Calculated properties

Crystal; Space group; Theory; Remark; Net moment [μB/formula unit]
Cu₁₂ZnAl₂GeS₁₆; I4̄2m; DFT (r2SCAN); -; 0.00
K2NaUBr8; P2/m; r2SCAN+U; -; 1.00
Mn-Co-Pd compound MnCo₂Pd₉; P4/mmm; DFT (r2SCAN); another spin order may be lower; 11.58
Hf6Pd8Al3Sn3; P-4m2; DFT (r2SCAN); -; 0.00
europium lanthanum palladium arsenide EuLaPd₂As₂; P3̄m1; DFT-PBEsol; other calculations of this phase find no net moment; 6.63
MgMnFeAs2; P-4m2; DFT (r2SCAN); the magnetic order is undecided; 1.0
NaBiO2; Fdd2; r2SCAN+rVV10; -; 0.00
PaRe2Ge; Fm-3m; DFT-PBEsol; -; 0.00
mercury copper aluminum oxide HgCuAl₂O₄; P6̄m2; LAK; -; 0.33
La-Y-Sc compound La₁₂Y₃Sc; P4/mmm; DFT (r2SCAN); -; 0.00
barium platinum germanide BaPt₃Ge; P4mm; DFT (r2SCAN); -; 0.00
sodium yttrium manganese oxide NaYMnO₄; Pbcm; PBE+U; -; 3.00